Calculated properties

compound, space group, functional, result
K2SnO2, P212121, r²SCAN, volume of the unit cell 435.0 Å³; number of formula units Z 4
MoTeSe, "Pnnm, orthorhombic", r2SCAN+rVV10, volume of the unit cell 278.6 Å³; number of atoms in the cell 12
Dy9Cr4P, P63/mmc, GGA-PBE, volume of the unit cell (28 atoms) 671.7 Å³
Cs3VO4, "I-42m, tetragonal", GGA-PBEsol, volume of the unit cell (Z = 2) 399.7 Å³
InB4PSb4, "I-4, tetragonal", MACE-MPA-0 (machine-learned potential), volume of the unit cell (20 atoms) 386.0 Å³
FeB-type LaSi, -, revPBE+D3, volume of the unit cell (8 atoms) 194.8 Å³
FeBe3, "I4/mmm, tetragonal", r²SCAN, volume of the unit cell (8 atoms) 65.92 Å³; volume per atom 8.240 Å³
LuYAl2O6, P4/mmm, r²SCAN, volume of the unit cell 98.70 Å³; number of formula units Z 1; volume per atom 9.870 Å³
Hf5BAs3, P63/mcm, r2SCAN+rVV10, volume of the unit cell 300.8 Å³; number of atoms in the cell 18
Sc3Pt3SiP2, P-62m, r²SCAN, volume of the unit cell 142.3 Å³; number of atoms in the cell 9
NaTaSe2, "P6_3/mmc, hexagonal", HSE, volume of the unit cell (8 atoms) 160.4 Å³
Ni6Ge6P, "Pmn2_1, orthorhombic", r²SCAN, volume of the unit cell 363.2 Å³; number of formula units Z 2; volume per atom 13.97 Å³
huntite-type GdAl3(BO3)4, -, r²SCAN, "volume of the unit cell (hexagonal axes, 60 atoms) 544.2 Å³"
InAlO2, "P4/mmm, tetragonal", PBE+D3(BJ), volume of the unit cell (4 atoms) 57.00 Å³
ScInAlN3, "P3m1, trigonal", GGA-PBE, volume of the unit cell (Z = 1) 65.82 Å³
Na8Se3O, Pm-3m, DFT-LDA, volume of the unit cell (Z = 1) 257.5 Å³
SrLaNiTaO6, "Pc, monoclinic", r2SCAN+U, volume of the unit cell 252.4 Å³; number of formula units Z 2
In3Ga, Fm-3m, DFT-LDA, volume of the unit cell (16 atoms) 369.8 Å³
Mg3CdSSeTe2, "Cm, monoclinic", GGA-PBEsol, volume of the unit cell 461.9 Å³; number of atoms in the cell 16
CdBiSbTe, "R3m, rhombohedral", HSE, "volume of the unit cell (hexagonal axes, 12 atoms) 475.3 Å³; volume per atom 39.61 Å³"
Rb2NaLiSe2, "P-4m2, tetragonal", r²SCAN, volume of the unit cell 173.9 Å³; number of formula units Z 1
BaSr3Pt5, Cmcm, r²SCAN, volume of the unit cell 951.1 Å³; number of formula units Z 4
Ni3Pt, I4/mmm, r²SCAN, volume of the unit cell (16 atoms) 189.9 Å³
TaCoIrAl5, "P1, triclinic", r2SCAN+rVV10, volume of the unit cell 343.5 Å³; number of atoms in the cell 24